DFT results

Task: estimate the SevenNet-l3i5 (machine-learned potential) result for SrCuSe2 [Cmcm] ((001) biaxial strain, ε = -1.2%).
Answer: energy relative to the unstrained structure 1.680 meV/atom and average in-plane stress (σ_xx + σ_yy)/2 (tensile > 0) -0.869 GPa

Q: What does LDA give for B1 calcium monoselenide (uniaxial [111] strain of +1%)?
A: The energy relative to the unstrained structure is 0.550 meV/atom and the uniaxial stress (+ tensile, − compressive) is 0.748 GPa.

Task: estimate the PBEsol result for Cu4ScInAl2S4Se4 [C2] (biaxially strained by +2% in the (100) plane, cell otherwise fixed).
Answer: energy relative to the unstrained structure 7.966 meV/atom and average in-plane stress (σ_xx + σ_yy)/2 (tensile > 0) 3.082 GPa

Q: What does r²SCAN give for silver aluminium diselenide [P3m1] ((0001) biaxial strain, ε = -1.5%)?
A: The energy relative to the unstrained structure is 4.215 meV/atom and the average in-plane stress (σ_xx + σ_yy)/2 (tensile > 0) is -2.114 GPa.

Task: estimate the GFN1-xTB (tight binding) result for SnSi2 [I-4m2] ((001) biaxial strain, ε = +2%).
Answer: energy relative to the unstrained structure 5.593 meV/atom and average in-plane stress (σ_xx + σ_yy)/2 (tensile > 0) 1.749 GPa

Task: estimate the PBEsol result for TlSe-type InGaTe2 (+3% [100] uniaxial strain, lateral dimensions fixed).
Answer: energy relative to the unstrained structure 3.187 meV/atom and uniaxial stress (+ tensile, − compressive) 1.210 GPa